Computed values

monoclinic LiAlB₂O₅ (space group C2/c, no. 15), at 300 K
functional: r²SCAN
cubic forces at classical thermal displacements percent of harmonic: 13

Mg4Ag2In5 (space group P2/m)
functional: r²SCAN
remark: metallic, and in good metals electrons carry most of the heat
bulk over shear modulus: 2.33
longitudinal sound speed: 3.71 km/s
transverse sound speed: 1.94 km/s
mean sound speed: 2.17 km/s
Debye temperature: 231 K
minimum lattice thermal conductivity: 0.54 W/(m K)